compound, space group, system, method, remark, result
Ni3C, R-3c, biaxially strained by +2% in the (10-10) plane, DFT (LDA), -, "density of states within about 0.2 eV of the Fermi level 0.649 states/eV per atom; energy relative to the unstrained cell 6.250 meV/atom; mean in-plane stress, positive in tension 5.479 GPa"
Hf3VP4, P3m1, -, HISS, -, density of states within about 0.2 eV of the Fermi level 0.247 states/eV per atom; spin polarisation near the Fermi level -18.14 %
WRu3FeSi5, P4mm, -, DFT-PBEsol, -, density of states within about 0.2 eV of the Fermi level 0.455 states/eV per atom
Zr2VFe3, R-3m, up-up-down spin configuration, PBEsol+SOC, -, density of states within about 0.2 eV of the Fermi level 1.150 states/eV per atom; largest spin moment on one atom 0.001 μB; energy relative to the parallel start 20.50 meV per Fe atom
MgScAuCu, F-43m, lattice fixed to that of MgScIrCu, revTPSS, -, density of states within about 0.2 eV of the Fermi level 0.519 states/eV per atom; mean Fermi velocity 6.174 10⁵ m/s
Ti4AgAl3, I4/mmm, -, DFT-PBEsol, -, density of states within about 0.2 eV of the Fermi level 0.860 states/eV per atom
BaMg2Ag4, I4/mmm, -, DFT-PBEsol, doubtful, density of states within about 0.2 eV of the Fermi level 0.328 states/eV per atom
CrAl, P4/nmm, "(001) face, 11.6 Å thick", DFT (LDA), -, density of states within about 0.2 eV of the Fermi level 0.509 states/eV per atom
Pt5InGe, P4/mmm, -0.75% biaxial strain in the (001) plane, DFT-PBEsol, -, "density of states within about 0.2 eV of the Fermi level 0.451 states/eV per atom; energy relative to the unstrained cell 1.627 meV/atom; mean in-plane stress, positive in tension -2.201 GPa"
YSc2SnC, P4/mmm, -, LAK, -, density of states within about 0.2 eV of the Fermi level 0.464 states/eV per atom
Ni2Se3, P21/m, -, r2SCAN+rVV10, -, density of states within about 0.2 eV of the Fermi level 0.688 states/eV per atom
Fe7Pd, Pmmm, -, v2-sregTM, -, density of states within about 0.2 eV of the Fermi level 0.715 states/eV per atom; spin polarisation near the Fermi level -37.78 %; largest spin moment on one atom 2.860 μB
Cu4NiSn, C2, -, HSE12s, -, density of states within about 0.2 eV of the Fermi level 0.230 states/eV per atom
Ti3Mo5, P4/mmm, -, DFT-HSE06, -, density of states within about 0.2 eV of the Fermi level 0.896 states/eV per atom
Mg2YAs2, P-3m1, -, optB88-vdW, -, density of states within about 0.2 eV of the Fermi level 0.350 states/eV per atom
D022 TaPd3, I4/mmm, -, r2SCAN-L, -, density of states within about 0.2 eV of the Fermi level 0.369 states/eV per atom; mean Fermi velocity 5.229 10⁵ m/s